Simulation summary

cubic tricopper arsenide by r2SCAN → copper 3d occupation number per atom 9.7, centre of gravity of the occupied Cu 3d states with respect to the Fermi energy -3.13 eV, arsenic 4s occupation number per atom 1.7, centre of gravity of the occupied As 4s states with respect to the Fermi energy -11.87 eV, arsenic 4p occupation number per atom 4.2, centre of gravity of the occupied As 4p states with respect to the Fermi energy -4.32 eV
LiTl3U2Se6 [C2/m] by r2SCAN+rVV10 → thallium 6s occupation number per atom 1.9, centre of gravity of the occupied Tl 6s states with respect to the Fermi energy -5.10 eV, thallium 6p occupation number per atom 0.9, uranium 6d occupation number per atom 2.4, uranium 5f occupation number per atom 2.9, centre of gravity of the occupied U 5f states with respect to the Fermi energy -1.00 eV
Ti4FeSi [P4/mcc] by r2SCAN → titanium 3d occupation number per atom 2.9, centre of gravity of the occupied Ti 3d states with respect to the Fermi energy -1.39 eV, iron 3d occupation number per atom 6.8, centre of gravity of the occupied Fe 3d states with respect to the Fermi energy -2.45 eV, silicon 3p occupation number per atom 3.2, centre of gravity of the occupied Si 3p states with respect to the Fermi energy -3.43 eV
C7H18Br2N4OPdS [P-1] by r2SCAN+rVV10 → bromine 4p occupation number per atom 5.6, occupied Br 4p band center relative to the valence band maximum -1.33 eV
C3H5CuIN3S [P21/c] by r2SCAN+rVV10 → copper 3d occupation number per atom 9.8, occupied Cu 3d band center relative to the valence band maximum -1.28 eV, carbon 2p occupation number per atom 2.4, occupied C 2p band center relative to the valence band maximum -6.82 eV, nitrogen 2p occupation number per atom 3.0, occupied N 2p band center relative to the valence band maximum -6.57 eV
La8CoRh2Pt [P2/m] by r2SCAN → lanthanum 5d occupation number per atom 2.1, centre of gravity of the occupied La 5d states with respect to the Fermi energy -1.72 eV, lanthanum 4f occupation number per atom 0.2, centre of gravity of the occupied La 4f states with respect to the Fermi energy -1.97 eV, cobalt 3d occupation number per atom 7.9, centre of gravity of the occupied Co 3d states with respect to the Fermi energy -1.77 eV
Hf4CoGe [P4/mcc] by r2SCAN → hafnium 5d occupation number per atom 3.0, centre of gravity of the occupied Hf 5d states with respect to the Fermi energy -1.73 eV, cobalt 3d occupation number per atom 7.9, centre of gravity of the occupied Co 3d states with respect to the Fermi energy -2.00 eV, germanium 4s occupation number per atom 1.3, centre of gravity of the occupied Ge 4s states with respect to the Fermi energy -9.04 eV
Rb8OBr3Cl3 [R-3m] by r2SCAN+rVV10 → rubidium 4p occupation number per atom 6.0, occupied Rb 4p band center relative to the valence band maximum -11.11 eV, oxygen 2p occupation number per atom 5.4, occupied O 2p band center relative to the valence band maximum 0.00 eV, bromine 4p occupation number per atom 5.8, occupied Br 4p band center relative to the valence band maximum -2.97 eV
PbPu(AsO4)2 [C2/m] by r2SCAN → lead 6s occupation number per atom 1.9, occupied Pb 6s band center relative to the valence band maximum -5.59 eV, lead 6p occupation number per atom 0.7, occupied Pb 6p band center relative to the valence band maximum -3.62 eV, plutonium 6d occupation number per atom 1.3, occupied Pu 6d band center relative to the valence band maximum -4.28 eV
MnRu3Al4 [I4/mmm] by r2SCAN → manganese 3d occupation number per atom 5.6, centre of gravity of the occupied Mn 3d states with respect to the Fermi energy -3.06 eV, ruthenium 4d occupation number per atom 7.7, centre of gravity of the occupied Ru 4d states with respect to the Fermi energy -2.31 eV, aluminum 3p occupation number per atom 2.1, centre of gravity of the occupied Al 3p states with respect to the Fermi energy -3.89 eV
Hf4SiC2Sb [P-6m2] by r2SCAN → hafnium 5d occupation number per atom 3.0, silicon 3p occupation number per atom 2.8, centre of gravity of the occupied Si 3p states with respect to the Fermi energy -2.91 eV, carbon 2p occupation number per atom 3.3, centre of gravity of the occupied C 2p states with respect to the Fermi energy -3.77 eV, antimony 5s occupation number per atom 1.5
Pa2FePt3Si4 [P-4m2] by r2SCAN → protactinium 6d occupation number per atom 3.2, centre of gravity of the occupied Pa 6d states with respect to the Fermi energy -3.35 eV, protactinium 5f occupation number per atom 1.7, centre of gravity of the occupied Pa 5f states with respect to the Fermi energy -1.31 eV, iron 3d occupation number per atom 6.9, centre of gravity of the occupied Fe 3d states with respect to the Fermi energy -1.91 eV
CsH3P2O7·H2O [P-1] by r2SCAN → oxygen 2p occupation number per atom 5.0, occupied O 2p band center relative to the valence band maximum -2.67 eV
CoSn2O5 [Cmcm] by r2SCAN+U → oxygen 2p occupation number per atom 5.1, occupied O 2p band center relative to the valence band maximum -3.13 eV
Ba7CuFe6F34 [C2/m] by r2SCAN+U → barium 5p occupation number per atom 6.0, occupied Ba 5p band center relative to the valence band maximum -9.45 eV, copper 3d occupation number per atom 9.1, occupied Cu 3d band center relative to the valence band maximum -2.55 eV, iron 3d occupation number per atom 5.5, occupied Fe 3d band center relative to the valence band maximum -5.44 eV
Hf4ON [I41md] by r2SCAN → hafnium 5d occupation number per atom 2.8, centre of gravity of the occupied Hf 5d states with respect to the Fermi energy -2.40 eV, oxygen 2p occupation number per atom 4.8, centre of gravity of the occupied O 2p states with respect to the Fermi energy -7.64 eV, nitrogen 2p occupation number per atom 4.0, centre of gravity of the occupied N 2p states with respect to the Fermi energy -5.55 eV
CsC2N7O6 [P-1] by r2SCAN → cesium 5p occupation number per atom 6.0, occupied Cs 5p band center relative to the valence band maximum -5.57 eV, carbon 2p occupation number per atom 2.1, occupied C 2p band center relative to the valence band maximum -5.37 eV, nitrogen 2p occupation number per atom 2.7, occupied N 2p band center relative to the valence band maximum -4.36 eV
CaHfCl6 [P-31c] by r2SCAN+rVV10 → hafnium 5d occupation number per atom 2.4, chlorine 3p occupation number per atom 5.5, occupied Cl 3p band center relative to the valence band maximum -1.31 eV
Sr2P2S6·10H2O [P-1] by r2SCAN+rVV10 → sulfur 3p occupation number per atom 4.7, occupied S 3p band center relative to the valence band maximum -1.53 eV
Sr6PtAg2 [P21/c] by r2SCAN → platinum 5d occupation number per atom 9.6, centre of gravity of the occupied Pt 5d states with respect to the Fermi energy -3.17 eV, silver 4d occupation number per atom 9.9, centre of gravity of the occupied Ag 4d states with respect to the Fermi energy -4.92 eV
LaPt5Sn2 [Immm] by r2SCAN → tin 5s occupation number per atom 1.4, centre of gravity of the occupied Sn 5s states with respect to the Fermi energy -8.25 eV, tin 5p occupation number per atom 2.6, centre of gravity of the occupied Sn 5p states with respect to the Fermi energy -4.03 eV
Ba2AgGa3Ge4 [P-4m2] by r2SCAN → gallium 4p occupation number per atom 2.2, centre of gravity of the occupied Ga 4p states with respect to the Fermi energy -4.21 eV, germanium 4s occupation number per atom 1.5, centre of gravity of the occupied Ge 4s states with respect to the Fermi energy -8.43 eV, germanium 4p occupation number per atom 3.1, centre of gravity of the occupied Ge 4p states with respect to the Fermi energy -3.00 eV
Sc2NiRh5B2 [P4/mbm] by r2SCAN → boron 2p occupation number per atom 2.5, centre of gravity of the occupied B 2p states with respect to the Fermi energy -4.49 eV
Ru5Al6Ge [Immm] by r2SCAN → ruthenium 4d occupation number per atom 7.7, centre of gravity of the occupied Ru 4d states with respect to the Fermi energy -2.70 eV, aluminum 3p occupation number per atom 2.0, centre of gravity of the occupied Al 3p states with respect to the Fermi energy -4.52 eV, germanium 4s occupation number per atom 1.3, centre of gravity of the occupied Ge 4s states with respect to the Fermi energy -9.40 eV